DFT results

r2SCAN gives MgPd$_2$Al$_9$ in I4$_1$/amd, tetragonal a density of electronic states at ε$_F$ of 0.25 per eV per atom.

r2SCAN gives YPt$_2$Zn in R$\bar{3}$m, rhombohedral a density of electronic states at ε$_F$ of 0.34 per eV per atom.

r2SCAN gives MgAg$_2$Zn$_2$ in C2/m, monoclinic a density of electronic states at ε$_F$ of 0.24 per eV per atom.

r2SCAN predicts that HfTi$_2$C$_3$ in Immm, orthorhombic has a density of electronic states at ε$_F$ of 0.13 per eV per atom.